At the r2SCAN+rVV10 level, C8H13NO7 (P-1, No. 2) shows a formation energy relative to the convex hull of 161 meV/atom, a cohesive energy E_c of 4.64 eV per atom and a crystallographic density D_x of 1.64 g/cm^3.
At the r2SCAN + spin-orbit coupling level, hole-type charge carriers in YSc3O6 (Ia-3, No. 206) shows a thermopower at 600 K for a doping level of 1e+18 cm⁻³ of 791 μV K⁻¹, a thermopower at 600 K for a doping level of 1e+19 cm⁻³ of 593 μV K⁻¹, a thermopower at 600 K for a doping level of 1e+20 cm⁻³ of 394 μV K⁻¹ and a thermopower at 600 K for a doping level of 1e+21 cm⁻³ of 196 μV K⁻¹.
According to r2SCAN, BaSr2Al5 (P6_3/mmc, No. 194) has an unscreened Drude plasma energy of 2.92 eV, a smallest principal value of unscreened ħω_p of 2.53 eV, a lowest plasmon energy of 11.13 eV, a plasmonic figure of merit −ε′/ε″ at 633 nm of 0.10, an absorptance averaged over the solar spectrum in the opaque limit of 44 % and a visible light transmittance of a 10 nm film of 25 %.
At the r2SCAN level, TiNb3C2As2 (P3m1, No. 156) shows an ε″ (interband, 3 eV) of 15 and an ε″ (interband, 5 eV) of 11.
At the r2SCAN level, Sr2Ni2Rh (Immm, No. 71) shows an absorption cross section per unit volume of a small sphere in water from 400 to 700 nm of 17 μm²/μm³ and an absorption cross section per unit volume of a small sphere in water from 700 to 1350 nm of 5.5 μm²/μm³.
According to r2SCAN, HfZrGa2 (Amm2, No. 38) has an unscreened Drude plasma energy of 4.21 eV, a smallest principal value of unscreened ħω_p of 3.01 eV, a lowest plasmon energy of 15.60 eV, an absorptance averaged over the solar spectrum in the opaque limit of 49 %, a visible light transmittance of a 10 nm film of 35 % and a hyperbolic bandwidth of 0.00 eV.
According to vdW-DF-cx, Hg2Ag3 (C2/m) has a lowest zone-center optical phonon frequency (negative if imaginary) of 79.40 cm^-1.
According to r2SCAN, Pd3PtIn4 (Im-3m, No. 229) (remark: with spin-orbit coupling) has an E_hull (compound itself excluded from the hull) of 53 meV/atom.
At the LDA level, Pb4GeSe2Te3 (R3m, No. 160) (remark: doubtful: it includes the strain energy of another functional's geometry) shows an E_f of -0.36 eV per atom.
According to HSE06+BSE, Rb2FCl (R-3m, No. 166) (constrained to the Cs2FCl lattice) has an E_B of the lowest-lying direct exciton of 1.331 eV, an E_opt (first bright exciton) of 4.382 eV and a n(589 nm) with excitonic effects of 1.589.
At the r2SCAN level, KGaS2 (C2/c, No. 15) shows a mean energy of the filled sulfur 3p states measured from the valence band edge of -1.61 eV.
At the r2SCAN level, ScIr3B (Pm-3m) (remark: metallic, and in good metals electrons carry most of the heat) shows an electron thermal conductivity k_e at 300 K (WF law) of 26 W m⁻¹ K⁻¹, a ratio of bulk to shear moduli (K/G) of 1.96, a P-wave velocity V_P of 5.36 km/s, a shear wave velocity of 2.95 km/s, a Debye sound velocity v_D of 3.29 km/s, a Θ_D of 407 K and a minimum lattice thermal conductivity of 1.1 W m⁻¹ K⁻¹.